Computed values

formula & symmetry & functional & energy of formation [eV per atom] \\
\hline
C16H14Cl2O2 & P-1 & r²SCAN+rVV10 & -0.14 \\